{"compound": "orthorhombic TaCu6Al5", "space_group": "Cmmm", "method": "GGA-PBEsol", "unit cell volume [Å³]": 319.6, "number of atoms in the cell": 24}
{"compound": "SrZrSbAsO8", "space_group": "Cm", "method": "GGA-PBEsol", "unit cell volume [Å³]": 372.5, "number of atoms in the cell": 24, "volume per atom [Å³]": 15.52}
{"compound": "cubic barium disilicide", "method": "GGA-PBE", "unit cell volume (Z = 4) [Å³]": 307.6}
{"compound": "monoclinic Mg2Si2Bi3Sb", "space_group": "C2", "method": "r2SCAN50+SOC", "unit cell volume (16 atoms) [Å³]": 497.6, "volume per atom [Å³]": 31.10}
{"compound": "monoclinic Dy2Fe2Si2C", "space_group": "C2/m", "method": "r²SCAN", "unit cell volume [Å³]": 217.7, "number of atoms in the cell": 14}
{"compound": "hexagonal RbKNaSb", "space_group": "P-6m2", "method": "r²SCAN", "unit cell volume [Å³]": 317.0, "number of formula units Z": 2}
{"compound": "rhombohedral CsFeF6", "space_group": "R-3", "method": "HSE06", "unit cell volume (hexagonal axes) [Å³]": 439.9, "number of formula units Z": 3, "volume per atom [Å³]": 18.33}
{"compound": "orthorhombic CPN3", "space_group": "P2_12_12_1", "method": "r2SCAN+rVV10", "unit cell volume [Å³]": 211.2, "number of formula units Z": 4}
{"compound": "cubic K4SnS4", "space_group": "P-43m", "method": "PET-MAD-S 1.6 (machine-learned potential)", "unit cell volume (Z = 1) [Å³]": 273.5}
{"compound": "orthorhombic La2OS2", "space_group": "Ibam", "method": "GGA-PBEsol", "unit cell volume (20 atoms) [Å³]": 433.6}
{"compound": "L12 HfIr3", "method": "SCAN", "unit cell volume [Å³]": 58.77, "number of atoms in the cell": 4, "volume per atom [Å³]": 14.69}
{"compound": "trigonal WTeSe", "space_group": "P-3m1", "method": "r2SCAN+rVV10", "unit cell volume (Z = 2) [Å³]": 141.5, "volume per atom [Å³]": 23.58}
{"compound": "tetragonal BaSrZr2O6", "space_group": "P4/mmm", "method": "PET-OMAD-S (machine-learned potential)", "unit cell volume (10 atoms) [Å³]": 143.5}
{"compound": "rhombohedral Ti4CN3", "space_group": "R-3m", "method": "GFN1-xTB (tight binding)", "unit cell volume (hexagonal axes, Z = 3) [Å³]": 224.6}
{"compound": "In5AlAs3Sb3", "space_group": "P3m1", "method": "PET-MAD-S 1.6 (machine-learned potential)", "unit cell volume (Z = 1) [Å³]": 367.9}
{"compound": "orthorhombic Ac2MgO4", "space_group": "Cmce", "method": "GGA-PBEsol", "unit cell volume (Z = 4) [Å³]": 404.9, "volume per atom [Å³]": 14.46}